Task: estimate the r2SCAN result for Zr5PdSb3 (P63/mcm).
Answer: net spin moment 0.00 μB per atom

Q: What does GLLB-SC give for ordered Hg0.5Zn0.5S (P3m1, #156)?
A: The computed smallest valence-to-conduction band gap at the same k-point is 1.353 eV.

Task: estimate the VASP (PBEsol) result for diamond (C), doped with 10^19.3 cm⁻³ Be, grown at 1700 °C.
Answer: acceptor ionization energy EA 0.874 eV

Task: estimate the PBEsol result for TaMoCS (P3m1).
Answer: C13 162.3 GPa, C33 517.3 GPa, C44 212.8 GPa, ħω_p,c 4.743 eV, direction-averaged ρλ 10.05 10⁻¹⁶ Ω m² and ρ0λ within the basal plane 9.189 10⁻¹⁶ Ω m²

Q: What does PBE give for FeGe2 (Fmmm, #69)?
A: The formation enthalpy is -0.07 eV per atom.

Q: What does r²SCAN+U give for Ni4AlO8 (P-1, #2)?
A: The mass density is 5.01 g/cm³.

Task: estimate the r²SCAN+rVV10 result for MgSiSe3 (C2/m, #12).
Answer: mass density 3.87 g/cm³, energy relative to competing phases 64 meV atom⁻¹ and cohesive energy Ec 3.79 eV per atom

Task: estimate the PET-MAD-S 1.6 (machine-learned potential) result for rock-salt TiC (under uniaxial strain of -1% in the [111] direction).
Answer: E_strain 1.346 meV atom⁻¹ and axial stress under uniaxial loading (tensile positive) -4.135 GPa

Task: estimate the r2SCAN result for RbTl2GaF6 (Fm-3m, #225).
Answer: formation enthalpy -2.56 eV per atom

Task: estimate the PBEsol result for Mg3InC (Pm-3m).
Answer: K0 65 GPa

Q: What does r2SCAN give for Cs2PtC2 (P-3m1, #164)?
A: The net spin moment is 0.00 μB per atom.

Q: What does r²SCAN+rVV10 give for Rb4MgP2 (R-3m)?
A: The volume per atom is 40.3 A^3/atom.

Q: What does r2SCAN give for Ca2MnCuSi2 (Pccm, #49)?
A: The volume per atom is 20.0 A^3/atom.

Task: estimate the r2SCAN result for CaZn2O3 (I4/mmm, #139).
Answer: volume per atom 11.2 A^3/atom

Q: What does r²SCAN+D4 give for rhombohedral BiI3 (R-3)?
A: The mass density is 5.54 g/cm³ and the energy relative to competing phases is -141 meV atom⁻¹.
Experimentally, it has a density of 5.778 g/cm³ (trigonal, D0_5 type).

Task: estimate the PBEsol result for HfWAlC (P-6m2, #187).
Answer: lattice parameter a 3.105 angstrom, cell parameter along the c axis 13.84 angstrom, mass density 11.54 g/cm³ and average nearest-neighbour interatomic distance 2.334 angstrom